Simulation summary

r²SCAN run on Ir2Rh2Ni3 in C2/m, #12 finished: energy above hull (E_hull) = 36 meV per atom, cohesive energy = 5.56 eV per atom, total density of states (TDOS) at E_F = 1.10 per eV per atom, Sommerfeld parameter γ from the bare DOS at E_F = 18.20 mJ/(mol K²), mass density = 14.41 g/cm3, formation energy with SOC = 0.010 eV per atom
r²SCAN run on TiInSe2 in P-6m2, #187 finished: energy above hull (E_hull) = 100 meV per atom, cohesive energy = 3.96 eV per atom, total density of states (TDOS) at E_F = 0.27 per eV per atom, Sommerfeld parameter γ from the bare DOS at E_F = 2.60 mJ/(mol K²), mass density = 5.89 g/cm3
r²SCAN run on Ag3Gd3Ge2Si in P-62m, #189 finished: energy above hull (E_hull) = 0.0 meV per atom, cohesive energy = 4.32 eV per atom, total density of states (TDOS) at E_F = 0.08 per eV per atom, Sommerfeld parameter γ from the bare DOS at E_F = 1.71 mJ/(mol K²), mass density = 8.58 g/cm3
r²SCAN run on Cu3Pt7 in C2/m, #12 finished: energy above hull (E_hull) = 19 meV per atom, cohesive energy = 5.28 eV per atom, total density of states (TDOS) at E_F = 0.73 per eV per atom, Sommerfeld parameter γ from the bare DOS at E_F = 17.3 mJ/(mol K²), mass density = 18.12 g/cm3, formation energy with SOC = -0.119 eV per atom
r²SCAN run on RuMnCr in Imma, #74 finished: energy above hull (E_hull) = 307 meV per atom, cohesive energy = 4.13 eV per atom, total density of states (TDOS) at E_F = 0.91 per eV per atom, Sommerfeld parameter γ from the bare DOS at E_F = 6.42 mJ/(mol K²), mass density = 9.43 g/cm3
r²SCAN run on Sc3GeN in P4/mbm, #127 finished: energy above hull (E_hull) = 72 meV per atom, cohesive energy = 5.45 eV per atom, total density of states (TDOS) at E_F = 0.56 per eV per atom, Sommerfeld parameter γ from the bare DOS at E_F = 6.55 mJ/(mol K²), mass density = 4.45 g/cm3
r²SCAN+U+rVV10 run on AmCrI6 in C2/m, #12 finished: energy above hull (E_hull) = 68 meV per atom, total density of states (TDOS) at E_F = 0.11 per eV per atom, Sommerfeld parameter γ from the bare DOS at E_F = 2.16 mJ/(mol K²), mass density = 5.41 g/cm3, formation energy with SOC = -0.892 eV per atom
r²SCAN run on Rh12RuMn3 in P4/mmm, #123 finished: energy above hull (E_hull) = 12 meV per atom, cohesive energy = 5.24 eV per atom, total density of states (TDOS) at E_F = 1.00 per eV per atom, Sommerfeld parameter γ from the bare DOS at E_F = 37.6 mJ/(mol K²), mass density = 11.36 g/cm3
r²SCAN+rVV10 run on Rh2SrBaSi2 in P4mm, #99 finished: energy above hull (E_hull) = 2 meV per atom, cohesive energy = 5.08 eV per atom, total density of states (TDOS) at E_F = 0.47 per eV per atom, Sommerfeld parameter γ from the bare DOS at E_F = 6.60 mJ/(mol K²), mass density = 5.18 g/cm3
r²SCAN run on ZnCuPd3 in Cmcm, #63 finished: energy above hull (E_hull) = 5 meV per atom, cohesive energy = 3.87 eV per atom, total density of states (TDOS) at E_F = 0.30 per eV per atom, Sommerfeld parameter γ from the bare DOS at E_F = 3.60 mJ/(mol K²), mass density = 10.76 g/cm3
r²SCAN run on Fe4MoTi in F-43m, #216 finished: energy above hull (E_hull) = 123 meV per atom, cohesive energy = 4.82 eV per atom, total density of states (TDOS) at E_F = 1.00 per eV per atom, Sommerfeld parameter γ from the bare DOS at E_F = 14.16 mJ/(mol K²), mass density = 7.75 g/cm3
r²SCAN+rVV10 run on PtSr3 in Cmcm, #63 finished: energy above hull (E_hull) = 21 meV per atom, cohesive energy = 3.50 eV per atom, total density of states (TDOS) at E_F = 0.42 per eV per atom, Sommerfeld parameter γ from the bare DOS at E_F = 4.00 mJ/(mol K²), mass density = 5.08 g/cm3, formation energy with SOC = -0.482 eV per atom
r²SCAN run on AlZn3Ti4 in Pmmm, #47 finished: energy above hull (E_hull) = 0.0 meV per atom, cohesive energy = 3.65 eV per atom, total density of states (TDOS) at E_F = 0.46 per eV per atom, Sommerfeld parameter γ from the bare DOS at E_F = 8.56 mJ/(mol K²), mass density = 5.53 g/cm3
r²SCAN run on Zn3Au12Mn in P-6m2, #187 finished: energy above hull (E_hull) = 29 meV per atom, cohesive energy = 3.19 eV per atom, total density of states (TDOS) at E_F = 0.28 per eV per atom, Sommerfeld parameter γ from the bare DOS at E_F = 10.4 mJ/(mol K²), mass density = 16.22 g/cm3, formation energy with SOC = -0.152 eV per atom
r²SCAN run on V6SiP in Pm-3, #200 finished: energy above hull (E_hull) = 6 meV per atom, cohesive energy = 5.13 eV per atom, total density of states (TDOS) at E_F = 1.14 per eV per atom, Sommerfeld parameter γ from the bare DOS at E_F = 21.44 mJ/(mol K²), mass density = 6.06 g/cm3
r²SCAN run on IrRh4Y2B4 in Fmmm, #69 finished: energy above hull (E_hull) = 0.0 meV per atom, cohesive energy = 6.44 eV per atom, total density of states (TDOS) at E_F = 0.30 per eV per atom, Sommerfeld parameter γ from the bare DOS at E_F = 7.7 mJ/(mol K²), mass density = 9.20 g/cm3, formation energy with SOC = -0.806 eV per atom
r²SCAN+rVV10 run on CoLaCa in C2/m, #12 finished: energy above hull (E_hull) = 121 meV per atom, cohesive energy = 3.73 eV per atom, total density of states (TDOS) at E_F = 0.77 per eV per atom, Sommerfeld parameter γ from the bare DOS at E_F = 5.46 mJ/(mol K²), mass density = 4.47 g/cm3
r²SCAN+rVV10 run on MoCu3Te4 in P-43m, #215 finished: energy above hull (E_hull) = 53 meV per atom, cohesive energy = 3.66 eV per atom, total density of states (TDOS) at E_F = 0.36 per eV per atom, Sommerfeld parameter γ from the bare DOS at E_F = 6.80 mJ/(mol K²), mass density = 6.54 g/cm3, formation energy with SOC = -0.100 eV per atom
r²SCAN run on Sr3Pd2Sn7 in Cmmm finished: energy above hull (E_hull) = 34 meV per atom, cohesive energy = 3.64 eV per atom, total density of states (TDOS) at E_F = 0.45 per eV per atom, Sommerfeld parameter γ from the bare DOS at E_F = 12.8 mJ/(mol K²), mass density = 6.68 g/cm3, formation energy with SOC = -0.600 eV per atom
r²SCAN run on Ti4PS5 in C2/m, #12 finished: energy above hull (E_hull) = 69 meV per atom, cohesive energy = 5.16 eV per atom, total density of states (TDOS) at E_F = 0.53 per eV per atom, Sommerfeld parameter γ from the bare DOS at E_F = 12.5 mJ/(mol K²), mass density = 3.56 g/cm3
r²SCAN run on TiPtIn2 in Cmcm finished: energy above hull (E_hull) = 195 meV per atom, cohesive energy = 4.19 eV per atom, total density of states (TDOS) at E_F = 0.30 per eV per atom, Sommerfeld parameter γ from the bare DOS at E_F = 2.88 mJ/(mol K²), mass density = 9.95 g/cm3, formation energy with SOC = -0.388 eV per atom
r²SCAN run on Ba3Mg4In2 in C2/m finished: energy above hull (E_hull) = 82 meV per atom, cohesive energy = 2.22 eV per atom, total density of states (TDOS) at E_F = 0.78 per eV per atom, Sommerfeld parameter γ from the bare DOS at E_F = 16.65 mJ/(mol K²), mass density = 3.88 g/cm3
r²SCAN run on Al4AgCu3Y2 in P-4m2, #115 finished: energy above hull (E_hull) = 50 meV per atom, cohesive energy = 4.14 eV per atom, total density of states (TDOS) at E_F = 0.44 per eV per atom, Sommerfeld parameter γ from the bare DOS at E_F = 10.3 mJ/(mol K²), mass density = 5.48 g/cm3
r²SCAN+U+rVV10 run on Ag2CuCl6 in P21/c finished: energy above hull (E_hull) = 1 meV per atom, total density of states (TDOS) at E_F = 0.05 per eV per atom, Sommerfeld parameter γ from the bare DOS at E_F = 1.17 mJ/(mol K²), mass density = 4.04 g/cm3
r²SCAN run on ZnNiCa4 in C2/c, #15 finished: energy above hull (E_hull) = 67 meV per atom, cohesive energy = 2.47 eV per atom, total density of states (TDOS) at E_F = 0.60 per eV per atom, Sommerfeld parameter γ from the bare DOS at E_F = 8.52 mJ/(mol K²), mass density = 2.69 g/cm3
r²SCAN run on SnCoTm in Pnma, #62 finished: energy above hull (E_hull) = 14 meV per atom, total density of states (TDOS) at E_F = 0.54 per eV per atom, Sommerfeld parameter γ from the bare DOS at E_F = 3.84 mJ/(mol K²), mass density = 9.51 g/cm3, net moment of the non-4f electrons = 0.00 μB per formula unit, formation energy with SOC = -0.496 eV per atom
r²SCAN run on YMg8Ag4 in I4/mmm finished: energy above hull (E_hull) = 11 meV per atom, cohesive energy = 2.42 eV per atom, total density of states (TDOS) at E_F = 0.47 per eV per atom, Sommerfeld parameter γ from the bare DOS at E_F = 14.3 mJ/(mol K²), mass density = 4.43 g/cm3
r²SCAN run on CoUGe in Pnma, #62 finished: energy above hull (E_hull) = 0.0 meV per atom, cohesive energy = 5.09 eV per atom, total density of states (TDOS) at E_F = 0.48 per eV per atom, Sommerfeld parameter γ from the bare DOS at E_F = 3.39 mJ/(mol K²), mass density = 11.6 g/cm3, formation energy with SOC = -0.427 eV per atom; vs measured: Sommerfeld coefficient 54.9 mJ/(mol K²)
r²SCAN run on TaSc4N5 in Immm, #71 finished: energy above hull (E_hull) = 37 meV per atom, cohesive energy = 6.83 eV per atom, total density of states (TDOS) at E_F = 0.17 per eV per atom, Sommerfeld parameter γ from the bare DOS at E_F = 4.1 mJ/(mol K²), mass density = 6.47 g/cm3, formation energy with SOC = -2.025 eV per atom
r²SCAN run on InAuAgZr in F-43m, #216 finished: energy above hull (E_hull) = 112 meV per atom, cohesive energy = 3.95 eV per atom, total density of states (TDOS) at E_F = 0.36 per eV per atom, Sommerfeld parameter γ from the bare DOS at E_F = 3.40 mJ/(mol K²), mass density = 10.99 g/cm3, formation energy with SOC = -0.366 eV per atom
r²SCAN run on Rh3NbMg2 in P-3m1, #164 finished: energy above hull (E_hull) = 0.0 meV per atom, cohesive energy = 4.97 eV per atom, total density of states (TDOS) at E_F = 0.19 per eV per atom, Sommerfeld parameter γ from the bare DOS at E_F = 2.76 mJ/(mol K²), mass density = 8.27 g/cm3
r²SCAN run on Cu6Pd2Ge in C2/m, #12 finished: energy above hull (E_hull) = 104 meV per atom, cohesive energy = 4.01 eV per atom, total density of states (TDOS) at E_F = 0.30 per eV per atom, Sommerfeld parameter γ from the bare DOS at E_F = 6.39 mJ/(mol K²), mass density = 9.46 g/cm3